First-principles data

Compound, Space group, Method, Result
monoclinic AuCu2Ge4, "C2/m, monoclinic", DFT-r2SCAN, unit cell volume (Z = 2) 239.4 Å³; volume per atom 17.10 Å³
AcPtBr, P-3m1, r2SCAN+rVV10, unit cell volume (Z = 2) 188.9 Å³
triclinic Cu2C4N2H4IBr, "P1, triclinic", r2SCAN+D3(BJ), unit cell volume (14 atoms) 197.8 Å³
Re3P, Cmcm, DFT-PBE, unit cell volume (16 atoms) 225.6 Å³; volume per atom 14.10 Å³
tetragonal InHg2AgSe4, "I-42m, tetragonal", r2SCAN+rVV10, unit cell volume 452.8 Å³; number of atoms in the cell 16; volume per atom 28.30 Å³
RhCu5Al2, R-3m, BLYP, unit cell volume (hexagonal axes) 323.6 Å³; number of formula units Z 3
orthorhombic GeSi4C, "Imm2, orthorhombic", DFT-r2SCAN, unit cell volume (12 atoms) 203.2 Å³; volume per atom 16.93 Å³
Ti4CoNi, F-43m, DFT-r2SCAN, unit cell volume (Z = 16) 1407 Å³